Task: estimate the r²SCAN result for CaLuAgS3 (calcium lutetium silver sulfide) (C2/m).
Answer: cell volume V 515.0 Å³ and number of formula units Z 4

Task: estimate the r²SCAN result for YPaRe4 (P-3m1).
Answer: cell volume V (Z = 2) 222.6 Å³

Q: What does vdW-DF3-opt1 give for ZrMo2N3 (zirconium molybdenum nitride) (P4/mmm)?
A: The cell volume V is 128.1 Å³ and the number of formula units Z is 2.

Task: estimate the MACE-MPA-0 (machine-learned potential) result for Sr2ZrHfO6 (strontium zirconium hafnium oxide) (Pmm2).
Answer: cell volume V 145.7 Å³, number of formula units Z 1 and volume per atom 14.57 Å³

Q: What does r²SCAN give for CaAlO2 (calcium aluminum oxide) (P2_1/c)?
A: The cell volume V is 247.8 Å³ and the number of atoms in the cell is 16.

Q: What does LDA give for ordered GeS0.5Te0.5 (Cm)?
A: The cell volume V is 179.7 Å³, the number of atoms in the cell is 8 and the volume per atom is 22.46 Å³.

Task: estimate the r²SCAN result for Sc2IrO6 (P312).
Answer: cell volume V (9 atoms) 104.2 Å³

Task: estimate the r²SCAN result for Ni4GaN (nickel gallium nitride) (Cmmm).
Answer: cell volume V (Z = 4) 250.6 Å³

Task: estimate the PET-OMAD-S (machine-learned potential) result for Tl4In3GaSe8 (P-42m).
Answer: cell volume V (16 atoms) 427.3 Å³

Q: What does GFN1-xTB (tight binding) give for beta-Ga2O3 (C2/m)?
A: The cell volume V is 223.7 Å³, the number of atoms in the cell is 20 and the volume per atom is 11.18 Å³.

Task: estimate the HSEsol result for RbKHgTe2 (I-4m2).
Answer: cell volume V 370.8 Å³, number of atoms in the cell 10 and volume per atom 37.08 Å³

Q: What does PET-OMat-S (machine-learned potential) give for L12 NiPt3 (Pm-3m) (remark: not the ground state)?
A: The cell volume V is 58.08 Å³, the number of formula units Z is 1 and the volume per atom is 14.52 Å³.

Task: estimate the PET-OMAD-S (machine-learned potential) result for Cd2SnO4 (cadmium stannate) (C2/m).
Answer: cell volume V 187.6 Å³ and number of formula units Z 2

Task: estimate the r²SCAN+rVV10 result for C2H6O (Pc).
Answer: cell volume V 273.6 Å³ and number of atoms in the cell 36

Q: What does r²SCAN+U give for Li3MnCr2O6 (P-1)?
A: The cell volume V (Z = 1) is 106.8 Å³.

Task: estimate the PBEsol result for InTiAl2Sb4 (indium titanium aluminum antimonide) (I-4).
Answer: cell volume V (16 atoms) 494.1 Å³